Simulation summary

Formula	Space group	Method	Result
CaFeSb2O6	R3	GGA-PBEsol	volume of the unit cell (hexagonal axes) 394.9 Å³; number of atoms in the cell 30; volume per atom 13.16 Å³
příbramite (CuSbSe2)	Pnma	GGA-PBE	volume of the unit cell 393.1 Å³; number of atoms in the cell 16; volume per atom 24.57 Å³